Calculated properties

| Compound | Symmetry | System | Method | Remark | Result |
|---|---|---|---|---|---|
| RuAsTe | P2<sub>1</sub>/c | T = 300 K | DFT (r2SCAN) | - | lattice thermal conductivity (a) 18 W/(m K); lattice thermal conductivity (b) 19 W/(m K); lattice thermal conductivity (c) 20 W/(m K) |
| Cs4Pa3O10 | I4/mmm | at 300 K | DFT (r2SCAN) | metallic, and in good metals electrons carry most of the heat; the lattice part leaves out scattering by electrons, so may be too high | lattice thermal conductivity 3.2 W/(m K); isotopically pure lattice thermal conductivity 3.2 W/(m K); lattice thermal conductivity in 100 nm grains 2.5 W/(m K); lattice thermal diffusivity 1.6 mm²/s; isochoric heat capacity 1.95 MJ/(m³ K); heat capacity weighted anharmonic linewidth percent of frequency 2.9 |
| Zn<sub>2</sub>PtO<sub>4</sub> | P4<sub>3</sub>22 | T = 300 K | DFT (r2SCAN) | - | lattice thermal conductivity 20 W/(m K); isotopically pure lattice thermal conductivity 20 W/(m K); lattice thermal conductivity in 100 nm grains 6.6 W/(m K); lattice thermal diffusivity 7.0 mm²/s; isochoric heat capacity 2.86 MJ/(m³ K); heat capacity weighted anharmonic linewidth percent of frequency 1.5 |
| PrBS3 | Pna21 | at 600 K | DFT (r2SCAN) | - | lattice thermal conductivity (a) 0.68 W/(m K); lattice thermal conductivity (b) 0.74 W/(m K); lattice thermal conductivity (c) 1.1 W/(m K) |